First-principles data

* CsAg2AuTe2 (P1): rev-vdW-DF2 unit-cell volume (12 atoms) 376.6 Å³
* Ti2PtAl (I4/mmm): r2SCAN meta-GGA unit-cell volume (Z = 4) 253.1 Å³
* CoCuTi2 (Imm2): HSE12s (remark: doubtful: it relaxed to a cell whose proportions differ from the given one's by over 8%) volume of the unit cell 109.5 Å³, number of atoms in the cell 8, volume per atom 13.69 Å³
* ZrTiNb2Mn8 (P3m1): HSE06 hybrid DFT (remark: doubtful: the cell isn't fully relaxed) cell volume 153.9 Å³, number of atoms in the cell 12, volume per atom 12.83 Å³
* Cd2SeTe (P3m1): GGA-PBEsol conventional cell volume 124.7 Å³, number of formula units Z 1, volume per atom 31.17 Å³
* La6LuScO2 (Fm-3m): r2SCAN+D3(BJ) unit-cell volume (40 atoms) 1070 Å³, volume per atom 26.75 Å³
* Hg3Te2S (Imm2): r2SCAN+rVV10 unit cell volume (Z = 2) 377.3 Å³
* TlO3Br (R3m): GGA-PBEsol unit cell volume (hexagonal axes, 15 atoms) 261.0 Å³
* Mg2Y2MnS6 (C2/m): GGA-PBEsol unit cell volume 450.5 Å³, number of atoms in the cell 22
* CaAuCd3 (I4mm): r2SCAN+D3(BJ)-ATM volume of the unit cell 235.2 Å³, number of atoms in the cell 10, volume per atom 23.52 Å³
* BaCo2CO (Fmmm): PET-OMat-S (machine-learned potential) unit cell volume (Z = 8) 699.7 Å³
* PtVO2 (C2/m): r2SCAN+U unit cell volume 193.3 Å³, number of formula units Z 4, volume per atom 12.08 Å³